Simulation summary

## UCoGa5 (P4/mmm), +1.5% biaxial strain in the (001) plane, other dimensions held
HSE06 results
calculated band gap: 0.0 eV
expt.: unstrained UCoGa5 (P4/mmm): band gap 0 eV (a metal, no gap)

## TiTa2NbC4 (Pmm2)
r2SCAN+SOC results
calculated band gap: 0.0 eV

## C2H10AlB5N2O10 (Pc)
HSE06 results
calculated band gap: 7.2 eV

## Sr(N3)2 (Fddd)
HSE06 results
calculated band gap: 5.0 eV

## Sr3MnBi2O9 (P-3m1)
HLE17 results
calculated band gap: 0.0 eV

## Cu2MoO5 (C2/m)
r2SCAN results
calculated band gap: 1.0 eV

## CePd2Ge (Pnma)
HSE06 results
calculated band gap: 0.0 eV

## RuSiP3 (P-31c)
HSE06 results
calculated band gap: 0.0 eV